Simulation summary

At the SevenNet-0 (machine-learned potential) level, HMnO2 [Pmn2_1, #31] (remark: not the ground state) shows a unit cell volume of 71.11 Å³ and a number of formula units Z of 2.
At the DFT (r2SCAN) level, 1T-TiS2 [P-3m1, #164] shows a unit cell volume of 60.78 Å³, a number of atoms in the cell of 3 and a volume per atom of 20.26 Å³.
At the DFT-PBE level, TaMoN2 [Imm2, #44] shows a unit cell volume of 84.62 Å³, a number of atoms in the cell of 8 and a volume per atom of 10.58 Å³.
At the revPBE+D3 level, cubic ZrW2O8 [P2_13, #198] (remark: D3 may have made this false) shows a unit cell volume (Z = 4) of 792.9 Å³.
According to DFT-PBEsol, ScFeS3 [Pm-3m, #221] has a unit cell volume of 86.05 Å³ and a number of formula units Z of 1.
At the PET-OMat-S (machine-learned potential) level, ordered Zr0.5Ti4.5Ge3 [Amm2, #38] shows a unit cell volume (32 atoms) of 529.7 Å³.
According to SevenNet-l3i5 (machine-learned potential), Zr8Zn2CdInC4 [Imm2, #44] has a unit cell volume (Z = 2) of 573.6 Å³ and a volume per atom of 17.92 Å³.
At the DFT (LDA) level, GeSSe [P3m1, #156] shows a unit cell volume of 60.48 Å³ and a number of formula units Z of 1.
According to DFT (r2SCAN), CaCo2O3 [Cmmm, #65] has a unit cell volume (12 atoms) of 141.4 Å³.
At the RPBE level, RbF [P6_3/mmc, #194] shows a unit cell volume of 122.1 Å³ and a number of formula units Z of 2.
At the DFT (r2SCAN) level, Cu3ZnS4 [P-43m, #215] shows a unit cell volume (8 atoms) of 142.5 Å³.
According to r2SCAN+rVV10, LiSnCl3 [R-3] has a unit cell volume (hexagonal axes, 30 atoms) of 741.9 Å³ and a volume per atom of 24.73 Å³.
According to MACE-MPA-0 (machine-learned potential), ordered Cd0.5Zn0.5S0.75Se0.25 [P3m1, #156] has a unit cell volume of 192.9 Å³, a number of atoms in the cell of 8 and a volume per atom of 24.12 Å³.
According to vdW-DF3-opt2, Rb2CaMgAs2 [P-4m2] has a unit cell volume of 186.5 Å³ and a number of formula units Z of 1.
According to r2SCAN+rVV10, Tl2GeTe5 [P4/mbm] has a unit cell volume of 1034 Å³ and a number of formula units Z of 4.
According to DFT (r2SCAN), ZrW2 [Fd-3m] has a unit cell volume (Z = 8) of 444.5 Å³.
According to PET-MAD-S 1.6 (machine-learned potential), Y2Sn [P4/nmm, #129] has a unit cell volume of 175.9 Å³ and a number of atoms in the cell of 6.
At the DFT-PBE level, TaOsB [Pmma, #51] shows a unit cell volume of 223.9 Å³ and a number of formula units Z of 6.
At the SevenNet-0 (machine-learned potential) level, Co3CuAl3 [R3m, #160] shows a unit cell volume (hexagonal axes, 21 atoms) of 273.9 Å³.
At the r2SCAN+rVV10 level, TiGeSi [P2, #3] shows a unit cell volume (12 atoms) of 178.2 Å³.
At the DFT (LDA) level, TaNbC [P3m1, #156] shows a unit cell volume of 40.59 Å³ and a number of atoms in the cell of 3.
According to r2SCAN+rVV10, Np(BH4)4 [P42/nmc] has a unit cell volume (Z = 2) of 415.8 Å³.
At the SCAN level, Al3NPAs [P3m1, #156] shows a unit cell volume of 105.0 Å³ and a number of atoms in the cell of 6.
According to SevenNet-0 (machine-learned potential), KMg2BO3Br2 [R32, #155] has a unit cell volume (hexagonal axes, Z = 3) of 645.2 Å³.